Within mTASK, a (100)-oriented surface of tetragonal Tl$_{2}$PdBr$_{2}$Cl$_{4}$ [I4/mmm, no. 139] (d$_{slab}$ = 10.4 Å) is found to have a calculated bandgap of 1.7 eV. La2Ni4Ga3Al [P-4m2] was studied in DFT (r2SCAN), where its ρ equals 7.16 g/cm^3. Within rVV10, triclinic ordered YClI$_{1.5}$Br$_{0.5}$ [P1, no. 1] is found to have a hole conductivity effective mass (directional harmonic mean) of 1.090 m0, a VRH shear modulus G of 4.98 GPa, a modulus of elasticity (Hill average) of 13.03 GPa, a highest phonon frequency at q = 0 for the cell used in the calculation of 248.9 cm^-1, an enthalpy of mixing ΔH$_{mix}$ from the C2/m end members YClBr$_{2}$ and YClI$_{2}$ of 1.713 meV per atom and a Voigt-Reuss-Hill Poisson ratio ν$_{VRH}$ of 0.308. cubic cesium aluminate [Fd$\bar{3}$m, no. 227] was studied in hybrid DFT (HSE06), where its ion-clamped dielectric constant equals 3.00, its index of refraction (n) equals 1.73, its refractive index anisotropy (Δn) equals 0.000, its reflectance R (hν < E$_{g}$) equals 0.072 and its electronic part of the polarisability (α$_{el}$) equals 6.41 Å³ per formula unit. Within DFT (r2SCAN), trigonal La$_{3}$CO$_{2}$ [P$\bar{3}$m1, no. 164] is found to have a ρλ along the worst axis of 35.8 ×10⁻¹⁶ Ω m². tetragonal InNbHf$_{2}$ [P4/mmm, no. 123] was studied in DFT (r2SCAN), where its ρλ along the worst axis equals 22.6 ×10⁻¹⁶ Ω m². Electrons in NbSeCl3 [P2/c] was studied in r²SCAN + SOC (remark: The undoped crystal's own electrons and holes change the coefficient by 10 μV/K or more up to 10¹⁹ per cm³ at 900 K, and the second set's often at heavier doping and lower temperature too. Those values hang on the gap, and on giving electrons and holes the same relaxation time. r2SCAN usually makes a gap too narrow. HSE06 gives these bands a gap of 1.81 eV), where its S (600 K, doping 1e+18 cm⁻³) equals -684 uV/K, its S (600 K, doping 1e+19 cm⁻³) equals -486 uV/K, its S (600 K, doping 1e+20 cm⁻³) equals -290 uV/K and its S (600 K, doping 1e+21 cm⁻³) equals -103 uV/K. Ba3OsO6 [P-1] was studied in DFT (r2SCAN), where its DOS at the Fermi level equals 0.25 per eV per atom. Within r²SCAN+rVV10 with HSE06 band edges, C on O's site in α-PbO [P4/nmm] (remark: further charges may be stable) is found to have a number of unpaired electrons (q = +4) of 0.00, a number of unpaired electrons (q = +3) of 1, a number of unpaired electrons (q = -1) of 1 and a number of unpaired electrons (q = -2) of 0.00. monoclinic HfTlS$_{2}$Cl [P2$_{1}$/m, no. 11] was studied in r²SCAN+rVV10, where its average net Bader charge per Tl atom equals 0.71 e, its average net Bader charge per Hf atom equals 2.29 e, its average net Bader charge per S atom equals -1.16 e and its average net Bader charge per Cl atom equals -0.68 e. Within DFT (r2SCAN), orthorhombic NpCa$_{2}$SrN$_{4}$ [Imma, no. 74] is found to have a m$_{e}$* along b of 3.5 m0 and an electron m* (∥ a) of 5.3 m0. Within r²SCAN+U, monoclinic NbCo$_{3}$O$_{8}$ [Cc, no. 9] is found to have a shear modulus G of 69.5 GPa, a Young's modulus of elasticity of 179 GPa, a ν of 0.29, a ρ of 5.29 g/cm^3, a B of 140 GPa and a universal elastic anisotropy index of 0.17.